Simulation summary

Sn4Au3RhBa2 in P-4m2, No. 115 by r2SCAN => cell volume per atom 25.6 Å^3/atom
Li3MgAl8 in P3m1 by r2SCAN => computed band gap Eg 0.00 eV